First-principles data

When Li3Sr2C6O6N6F in P63/m (at 600 K) is calculated with r²SCAN, the grain-interior phonon thermal conductivity parallel to a at 100 nm grain size is 1.3 W/(m·K), the grain-interior phonon thermal conductivity parallel to b at 100 nm grain size is 1.3 W/(m·K) and the phonon thermal conductivity in the c direction inside one 100 nm grain is 1.2 W/(m·K).
We ran r²SCAN+rVV10 on orthorhombic CsErCdTe3 in Cmcm, No. 63 (at 300 K) and found that its grain-interior phonon thermal conductivity parallel to a at 100 nm grain size is 1.3 W/(m·K), its grain-interior phonon thermal conductivity parallel to b at 100 nm grain size is 0.38 W/(m·K) and its phonon thermal conductivity in the c direction inside one 100 nm grain is 0.97 W/(m·K).
We ran r²SCAN+U on trigonal Ba3MnSn2O9 in P-3m1, No. 164 (at 600 K) and found that its grain-interior phonon thermal conductivity parallel to a at 100 nm grain size is 2.8 W/(m·K), its grain-interior phonon thermal conductivity parallel to b at 100 nm grain size is 2.8 W/(m·K) and its phonon thermal conductivity in the c direction inside one 100 nm grain is 2.7 W/(m·K).
When MgNiCo3O8 in R-3m (at 600 K) is calculated with r²SCAN+U, the grain-interior phonon thermal conductivity parallel to a at 100 nm grain size is 8.4 W/(m·K), the grain-interior phonon thermal conductivity parallel to b at 100 nm grain size is 8.4 W/(m·K) and the phonon thermal conductivity in the c direction inside one 100 nm grain is 3.0 W/(m·K).